Computed values

According to r2SCAN+rVV10, Sr3InO (Pm-3m) has an energy above hull (E_hull) of 0.0 meV/atom, a crystal binding energy relative to isolated atoms of 3.76 eV atom⁻¹, a DOS at the Fermi level of 0.37 per eV per atom, a bare Sommerfeld coefficient of 4.40 mJ/(mol K²) and a crystallographic density Dx of 4.71 g/cm³. According to DFT-r2SCAN, monoclinic Sr5RhAu2 (C2/c, #15) has an energy above hull (E_hull) of 30 meV/atom, a crystal binding energy relative to isolated atoms of 3.14 eV atom⁻¹, a DOS at the Fermi level of 0.57 per eV per atom, a bare Sommerfeld coefficient of 10.72 mJ/(mol K²), a crystallographic density Dx of 5.70 g/cm³ and a ΔHf (incl. SOC) of -0.477 eV atom⁻¹. At the DFT-r2SCAN level, YAu3Ga3 (P21/m) shows an energy above hull (E_hull) of 8 meV/atom, a crystal binding energy relative to isolated atoms of 3.80 eV atom⁻¹, a DOS at the Fermi level of 0.38 per eV per atom, a bare Sommerfeld coefficient of 6.30 mJ/(mol K²), a crystallographic density Dx of 11.16 g/cm³ and a ΔHf (incl. SOC) of -0.552 eV atom⁻¹. According to r2SCAN+rVV10, monoclinic La4RhSe2S (P2/m, #10) has an energy above hull (E_hull) of 45 meV/atom, a crystal binding energy relative to isolated atoms of 5.81 eV atom⁻¹, a DOS at the Fermi level of 0.69 per eV per atom, a bare Sommerfeld coefficient of 13.04 mJ/(mol K²) and a crystallographic density Dx of 6.45 g/cm³. According to r2SCAN+rVV10, rhombohedral Ti2AsTe2 (R-3m, #166) has an energy above hull (E_hull) of 0.0 meV/atom, a crystal binding energy relative to isolated atoms of 4.52 eV atom⁻¹, a DOS at the Fermi level of 0.45 per eV per atom, a bare Sommerfeld coefficient of 5.35 mJ/(mol K²), a crystallographic density Dx of 6.14 g/cm³ and a ΔHf (incl. SOC) of -0.933 eV atom⁻¹. According to DFT-r2SCAN, orthorhombic Rh3CuAl4 (Pmmm, #47) has an energy above hull (E_hull) of 40 meV/atom, a crystal binding energy relative to isolated atoms of 5.24 eV atom⁻¹, a DOS at the Fermi level of 0.38 per eV per atom, a bare Sommerfeld coefficient of 7.28 mJ/(mol K²) and a crystallographic density Dx of 7.56 g/cm³. At the DFT-r2SCAN level, hexagonal Eu2Pt7 (P6_3/mmc, #194) shows an energy above hull (E_hull) of 0.0 meV/atom, a crystal binding energy relative to isolated atoms of 5.71 eV atom⁻¹, a DOS at the Fermi level of 1.21 per eV per atom, a bare Sommerfeld coefficient of 25.65 mJ/(mol K²), a crystallographic density Dx of 16.44 g/cm³ and a ΔHf (incl. SOC) of -0.787 eV atom⁻¹. According to r2SCAN+rVV10, rhombohedral SrCaNiZn (R3m, #160) has an energy above hull (E_hull) of 32 meV/atom, a crystal binding energy relative to isolated atoms of 2.83 eV atom⁻¹, a DOS at the Fermi level of 0.59 per eV per atom, a bare Sommerfeld coefficient of 5.52 mJ/(mol K²) and a crystallographic density Dx of 3.68 g/cm³. According to DFT-r2SCAN, trigonal Hf2PdCu3Al2 (P3m1, #156) has an energy above hull (E_hull) of 27 meV/atom, a crystal binding energy relative to isolated atoms of 4.94 eV atom⁻¹, a DOS at the Fermi level of 0.30 per eV per atom, a bare Sommerfeld coefficient of 5.60 mJ/(mol K²), a crystallographic density Dx of 9.49 g/cm³ and a ΔHf (incl. SOC) of -0.473 eV atom⁻¹. According to DFT-r2SCAN, hexagonal Sc4AuInC2 (P-6m2, #187) has an energy above hull (E_hull) of 61 meV/atom, a crystal binding energy relative to isolated atoms of 5.34 eV atom⁻¹, a DOS at the Fermi level of 0.38 per eV per atom, a bare Sommerfeld coefficient of 7.20 mJ/(mol K²), a crystallographic density Dx of 6.07 g/cm³ and a ΔHf (incl. SOC) of -0.694 eV atom⁻¹. According to DFT-r2SCAN, monoclinic Ba5Ga4 (C2/m, #12) has an energy above hull (E_hull) of 26 meV/atom, a crystal binding energy relative to isolated atoms of 2.81 eV atom⁻¹, a DOS at the Fermi level of 0.51 per eV per atom, a bare Sommerfeld coefficient of 10.89 mJ/(mol K²) and a crystallographic density Dx of 5.06 g/cm³. At the DFT-r2SCAN level, tetragonal TaRuIrGa (I-4m2, #119) shows an energy above hull (E_hull) of 48 meV/atom, a crystal binding energy relative to isolated atoms of 6.66 eV atom⁻¹, a DOS at the Fermi level of 0.25 per eV per atom, a bare Sommerfeld coefficient of 2.36 mJ/(mol K²), a crystallographic density Dx of 15.22 g/cm³ and a ΔHf (incl. SOC) of -0.606 eV atom⁻¹. According to DFT-r2SCAN, orthorhombic Mg3MnRh4 (Pmmm, #47) has an energy above hull (E_hull) of 2 meV/atom, a crystal binding energy relative to isolated atoms of 4.24 eV atom⁻¹, a DOS at the Fermi level of 0.50 per eV per atom, a bare Sommerfeld coefficient of 9.52 mJ/(mol K²) and a crystallographic density Dx of 7.74 g/cm³. According to DFT-r2SCAN, rhombohedral Hf2Fe3Ir (R-3m, #166) has an energy above hull (E_hull) of 6 meV/atom, a crystal binding energy relative to isolated atoms of 6.11 eV atom⁻¹, a DOS at the Fermi level of 0.54 per eV per atom, a bare Sommerfeld coefficient of 7.62 mJ/(mol K²), a crystallographic density Dx of 13.08 g/cm³ and a ΔHf (incl. SOC) of -0.484 eV atom⁻¹. At the DFT-r2SCAN level, Zr3Sn (Cmcm) shows an energy above hull (E_hull) of 25 meV/atom, a crystal binding energy relative to isolated atoms of 5.48 eV atom⁻¹, a DOS at the Fermi level of 0.69 per eV per atom, a bare Sommerfeld coefficient of 6.52 mJ/(mol K²), a crystallographic density Dx of 7.29 g/cm³ and a ΔHf (incl. SOC) of -0.398 eV atom⁻¹. At the DFT-r2SCAN level, rhombohedral LaNiSi2 (R-3m, #166) shows an energy above hull (E_hull) of 31 meV/atom, a crystal binding energy relative to isolated atoms of 5.28 eV atom⁻¹, a DOS at the Fermi level of 0.38 per eV per atom, a bare Sommerfeld coefficient of 3.56 mJ/(mol K²) and a crystallographic density Dx of 5.78 g/cm³. At the DFT-r2SCAN level, tetragonal ScPt2Zn (I4/mmm, #139) shows an energy above hull (E_hull) of 0.0 meV/atom, a crystal binding energy relative to isolated atoms of 5.26 eV atom⁻¹, a DOS at the Fermi level of 0.27 per eV per atom, a bare Sommerfeld coefficient of 2.52 mJ/(mol K²), a crystallographic density Dx of 13.29 g/cm³ and a ΔHf (incl. SOC) of -1.020 eV atom⁻¹. According to DFT-r2SCAN, tetragonal Zr2TiAl (P4/mmm, #123) has an energy above hull (E_hull) of 29 meV/atom, a crystal binding energy relative to isolated atoms of 5.19 eV atom⁻¹, a DOS at the Fermi level of 0.76 per eV per atom, a bare Sommerfeld coefficient of 7.12 mJ/(mol K²) and a crystallographic density Dx of 5.43 g/cm³. At the DFT-r2SCAN level, tetragonal Ag4Au5 (I4/mmm, #139) shows an energy above hull (E_hull) of 56 meV/atom, a crystal binding energy relative to isolated atoms of 3.20 eV atom⁻¹, a DOS at the Fermi level of 0.28 per eV per atom, a bare Sommerfeld coefficient of 6.03 mJ/(mol K²), a crystallographic density Dx of 14.92 g/cm³ and a ΔHf (incl. SOC) of -0.016 eV atom⁻¹. According to DFT-r2SCAN, monoclinic Ni8GeAs2 (C2/m, #12) has an energy above hull (E_hull) of 39 meV/atom, a crystal binding energy relative to isolated atoms of 4.45 eV atom⁻¹, a DOS at the Fermi level of 0.57 per eV per atom, a bare Sommerfeld coefficient of 14.7 mJ/(mol K²) and a crystallographic density Dx of 9.02 g/cm³. According to DFT-r2SCAN, cubic HfNi4Au (F-43m, #216) has an energy above hull (E_hull) of 0.0 meV/atom, a crystal binding energy relative to isolated atoms of 5.16 eV atom⁻¹, a DOS at the Fermi level of 0.62 per eV per atom, a bare Sommerfeld coefficient of 8.70 mJ/(mol K²), a crystallographic density Dx of 13.17 g/cm³ and a ΔHf (incl. SOC) of -0.438 eV atom⁻¹. At the DFT-r2SCAN level, monoclinic Rb5ThO5 (C2/m, #12) shows an energy above hull (E_hull) of 78 meV/atom, a crystal binding energy relative to isolated atoms of 4.08 eV atom⁻¹, a DOS at the Fermi level of 0.75 per eV per atom, a bare Sommerfeld coefficient of 19.5 mJ/(mol K²), a crystallographic density Dx of 4.93 g/cm³ and a ΔHf (incl. SOC) of -1.933 eV atom⁻¹. At the DFT-r2SCAN level, tetragonal Sc2PtAl8 (P4/mmm, #123) shows an energy above hull (E_hull) of 24 meV/atom, a crystal binding energy relative to isolated atoms of 4.46 eV atom⁻¹, a DOS at the Fermi level of 0.29 per eV per atom, a bare Sommerfeld coefficient of 7.6 mJ/(mol K²), a crystallographic density Dx of 4.40 g/cm³ and a ΔHf (incl. SOC) of -0.601 eV atom⁻¹. At the DFT-r2SCAN level, triclinic Y4FeGa (P-1, #2) shows an energy above hull (E_hull) of 110 meV/atom, a crystal binding energy relative to isolated atoms of 4.16 eV atom⁻¹, a DOS at the Fermi level of 0.67 per eV per atom, a bare Sommerfeld coefficient of 9.54 mJ/(mol K²) and a crystallographic density Dx of 5.06 g/cm³. According to DFT-r2SCAN, hexagonal Sc6IrBi2 (P-62m, #189) has an energy above hull (E_hull) of 1 meV/atom, a crystal binding energy relative to isolated atoms of 4.72 eV atom⁻¹, a DOS at the Fermi level of 0.59 per eV per atom, a bare Sommerfeld coefficient of 12.60 mJ/(mol K²), a crystallographic density Dx of 6.97 g/cm³ and a ΔHf (incl. SOC) of -0.712 eV atom⁻¹. According to DFT-r2SCAN, orthorhombic La5Y2In (Fmm2, #42) has an energy above hull (E_hull) of 26 meV/atom, a crystal binding energy relative to isolated atoms of 3.96 eV atom⁻¹, a DOS at the Fermi level of 1.44 per eV per atom, a bare Sommerfeld coefficient of 27.28 mJ/(mol K²) and a crystallographic density Dx of 6.08 g/cm³. At the DFT-r2SCAN level, tetragonal TiNiPdAu (I-4m2, #119) shows an energy above hull (E_hull) of 54 meV/atom, a crystal binding energy relative to isolated atoms of 4.67 eV atom⁻¹, a DOS at the Fermi level of 0.37 per eV per atom, a bare Sommerfeld coefficient of 3.52 mJ/(mol K²), a crystallographic density Dx of 11.85 g/cm³ and a ΔHf (incl. SOC) of -0.474 eV atom⁻¹. According to DFT-r2SCAN, monoclinic Nb3VRu (C2/m, #12) has an energy above hull (E_hull) of 66 meV/atom, a crystal binding energy relative to isolated atoms of 6.22 eV atom⁻¹, a DOS at the Fermi level of 0.62 per eV per atom, a bare Sommerfeld coefficient of 7.35 mJ/(mol K²) and a crystallographic density Dx of 8.87 g/cm³. According to DFT-r2SCAN, Sc3RuGe3 (C2/m) has an energy above hull (E_hull) of 32 meV/atom, a crystal binding energy relative to isolated atoms of 5.13 eV atom⁻¹, a DOS at the Fermi level of 0.41 per eV per atom, a bare Sommerfeld coefficient of 6.72 mJ/(mol K²) and a crystallographic density Dx of 5.86 g/cm³. At the r2SCAN+rVV10 level, monoclinic BaInBi2 (C2/c, #15) shows an energy above hull (E_hull) of 42 meV/atom, a crystal binding energy relative to isolated atoms of 3.09 eV atom⁻¹, a DOS at the Fermi level of 0.35 per eV per atom, a bare Sommerfeld coefficient of 3.28 mJ/(mol K²), a crystallographic density Dx of 7.90 g/cm³ and a ΔHf (incl. SOC) of -0.602 eV atom⁻¹. At the DFT-r2SCAN level, orthorhombic TaIr2 (Cmmm, #65) shows an energy above hull (E_hull) of 0.0 meV/atom, a crystal binding energy relative to isolated atoms of 8.12 eV atom⁻¹, a DOS at the Fermi level of 0.42 per eV per atom, a bare Sommerfeld coefficient of 2.94 mJ/(mol K²), a crystallographic density Dx of 20.57 g/cm³ and a ΔHf (incl. SOC) of -0.726 eV atom⁻¹. According to DFT-r2SCAN, Ca2AgGa (Fm-3m) has an energy above hull (E_hull) of 46 meV/atom, a crystal binding energy relative to isolated atoms of 2.84 eV atom⁻¹, a DOS at the Fermi level of 0.60 per eV per atom, a bare Sommerfeld coefficient of 5.64 mJ/(mol K²) and a crystallographic density Dx of 4.34 g/cm³.